Calculated properties

CaLa₂Al₉ (space group R-3m)
functional: r²SCAN
unscreened plasma energy of free electrons: 3.34 eV
least unscreened plasma energy over polarisations: 3.26 eV
lowest plasmon: 13.45 eV
plasmonic quality −ε1/ε2 at 633 nm: 0.39
sunlight absorbed by an opaque piece: 31 %
daylight through a 10 nm film: 16 %

Y₂Al₃ (space group Immm)
functional: r²SCAN
unscreened plasma energy of free electrons: 4.13 eV
least unscreened plasma energy over polarisations: 2.56 eV
lowest plasmon: 13.55 eV
plasmonic quality −ε1/ε2 at 633 nm: 0.02
sunlight absorbed by an opaque piece: 45 %
daylight through a 10 nm film: 25 %

Ba6Zn5In (space group Cmmm)
functional: r²SCAN
unscreened plasma energy of free electrons: 3.64 eV
least unscreened plasma energy over polarisations: 3.29 eV
lowest plasmon: 3.58 eV
width of clear window above plasmon: 0.00 eV
plasmonic quality −ε1/ε2 at 633 nm: 0.38
sunlight absorbed by an opaque piece: 35 %

Sr₂RhAgC (space group P4/mmm)
functional: r²SCAN
unscreened plasma energy of free electrons: 4.20 eV
least unscreened plasma energy over polarisations: 2.11 eV
lowest plasmon: 9.40 eV
interband onset: 0.67 eV
plasmonic quality −ε1/ε2 at 633 nm: 0.13
sunlight absorbed by an opaque piece: 49 %

Sr2Rh2Sn (space group Fdd2)
functional: r²SCAN
unscreened plasma energy of free electrons: 2.35 eV
least unscreened plasma energy over polarisations: 1.67 eV
lowest plasmon: 10.48 eV
plasmonic quality −ε1/ε2 at 633 nm: 0.03
sunlight absorbed by an opaque piece: 48 %
daylight through a 10 nm film: 33 %

VFeCoNi (space group Pmmm)
functional: r²SCAN
unscreened plasma energy of free electrons: 4.04 eV
least unscreened plasma energy over polarisations: 3.68 eV
lowest plasmon: 13.02 eV
sunlight absorbed by an opaque piece: 37 %
daylight through a 10 nm film: 9 %
width of hyperbolic range: 0.00 eV

W2Rh2Pt (space group C2/c)
functional: r²SCAN
unscreened plasma energy of free electrons: 3.60 eV
least unscreened plasma energy over polarisations: 3.14 eV
sunlight absorbed by an opaque piece: 36 %
daylight through a 10 nm film: 12 %
width of hyperbolic range: 0.00 eV
mean interband ε2 from 800 to 2500 nm: 63

PdZn2 (space group Cmcm)
functional: r²SCAN
unscreened plasma energy of free electrons: 7.05 eV
least unscreened plasma energy over polarisations: 6.00 eV
lowest plasmon: 13.81 eV
plasmonic quality −ε1/ε2 at 633 nm: 1.3
sunlight absorbed by an opaque piece: 28 %
daylight through a 10 nm film: 42 %

Li₉Ge₄ (space group Cmcm)
functional: r²SCAN
unscreened plasma energy of free electrons: 3.82 eV
least unscreened plasma energy over polarisations: 3.31 eV
lowest plasmon: 13.39 eV
sunlight absorbed by an opaque piece: 53 %
width of hyperbolic range: 0.00 eV

Sc₂NiPt (space group P4/mmm)
functional: r²SCAN
unscreened plasma energy of free electrons: 6.48 eV
least unscreened plasma energy over polarisations: 6.30 eV
lowest plasmon: 12.93 eV
plasmonic quality −ε1/ε2 at 633 nm: 0.34
sunlight absorbed by an opaque piece: 39 %
daylight through a 10 nm film: 48 %

V₈W₃Al (space group R3m)
functional: r²SCAN
unscreened plasma energy of free electrons: 2.98 eV
least unscreened plasma energy over polarisations: 2.83 eV
lowest plasmon: 21.07 eV
sunlight absorbed by an opaque piece: 39 %
daylight through a 10 nm film: 13 %
width of hyperbolic range: 0.00 eV

Y₂Ir₃CuAl₄ (space group P-4m2)
functional: r²SCAN
unscreened plasma energy of free electrons: 4.42 eV
least unscreened plasma energy over polarisations: 3.21 eV
lowest plasmon: 16.27 eV
plasmonic quality −ε1/ε2 at 633 nm: 0.37
sunlight absorbed by an opaque piece: 37 %
daylight through a 10 nm film: 30 %